DFT results

1. HoIr2 (Fd-3m): revPBE+D3 cell volume V (Z = 8) 415.9 Å³
2. GdTa2B6 (P6_3/mmc): r²SCAN cell volume V 188.8 Å³, number of formula units Z 2
3. NaInTiF6 (P312): GGA-PBEsol cell volume V 154.2 Å³, number of formula units Z 1, volume per atom 17.13 Å³
4. Li(H2SeO3)(HSeO3) (Pc): r2SCAN+rVV10 cell volume V 250.6 Å³, number of formula units Z 2